Simulation summary

Pd2ZnCdSm4O12 (space group #2) was studied in r²SCAN, where its unit cell volume equals 248.2 Å³ and its number of formula units Z equals 1.